Simulation summary

r2SCANh predicts that BiTl2FeO6 in R3 (remark: not the ground state) has a largest spin moment on one atom of 4.120 μB.

PBEsol predicts that wolframite-type MnMoO₄ has a largest spin moment on one atom of 3.724 μB.